Simulation summary

Calculations on YAgOSe (P4/nmm, #129) with HSE06 yield a unit cell volume of 146.0 Å³ and a number of atoms in the cell of 8.
With WC, we obtain for Ti₅Ir₃ (Im-3m, #229) a unit cell volume of 236.0 Å³, a number of atoms in the cell of 16 and a volume per atom of 14.75 Å³.